First-principles data

| Formula | Symmetry | Case | measured | Functional | Result |
|---|---|---|---|---|---|
| Sr2FeHfO6 | P4/mmm | - | - | r2SCAN+U | B0 167 GPa |
| monoclinic Pb5Bi17O43P5 | Cm | - | - | r2SCAN | E above hull 11 meV/atom; cohesive energy per atom 4.39 eV atom⁻¹; calculated density 8.22 g/cm³; ΔHf (incl. SOC) -1.517 eV atom⁻¹ |
| metallic silver | - | - | a = 4.08 Å (cubic, 300 K) | PBE0 | lattice parameter a 4.135 Å |
| perrierite-type Ti5Sr4Si4O22(001) surface | C2/m | outermost layer 2 O, subsurface Sr2Si, from the bulk band edges | - | r2SCAN | surface ionisation energy 6.22 eV |
| monoclinic Ta3La2Si4 | P2_1/c | - | - | r2SCAN | partial DOS of La 5d states at EF per eV and La atom 0.49; partial DOS of La 4f states at EF per eV and La atom 0.074; partial DOS of Ta 5d states at EF per eV and Ta atom 0.84; partial DOS of Si 3p states at EF per eV and Si atom 0.12 |
| ScHf2NbO8 | C2 | N substituting for O (4-fold site), 1 in 16 | - | r2SCAN | substitution energy E_sub 5.34 eV |
| RbK5P2 | P3m1 | +0.75% biaxial strain in the (0001) plane | - | HSE06 | calculated energy gap 0.72 eV |
| tetragonal InSc2YO | P4/mmm | - | - | r2SCAN | reflection dip wavelength λ_dip 580 nm; reflectance R(λ_dip) 51 % |